Calculated properties

Crystal & Space group & Functional & Drude plasma frequency calculated with r2SCAN [eV] \\
\hline
SrAu₂Ga₂ & P4/nmm, tetragonal & the bands' velocities (r2SCAN, with PBEsol's spin-orbit correction) & 4.84 \\